Q: What does r2SCAN give for Y3RhIr2ZnSn2 (Amm2)?
A: The zz component of the Rh electric-field-gradient tensor in its principal axis system is 5.73 ×10²¹ V/m², the asymmetry parameter η of the Rh EFG tensor is 0.27, the zz component of the Zn electric-field-gradient tensor in its principal axis system is -1.60 ×10²¹ V/m², the asymmetry parameter η of the Zn EFG tensor is 0.49, the Zn quadrupolar coupling constant CQ (absolute value) is 4.72 MHz and the highest zero-field quadrupole resonance frequency of the Zn nuclei is 1.36 MHz.

Task: estimate the r2SCAN result for Co3Pd (P63/mmc).
Answer: zz component of the Co electric-field-gradient tensor in its principal axis system 1.15 ×10²¹ V/m², asymmetry parameter η of the Co EFG tensor 0.35, Co quadrupolar coupling constant CQ (absolute value) 11.7 MHz and highest zero-field quadrupole resonance frequency of the Co nuclei 2.47 MHz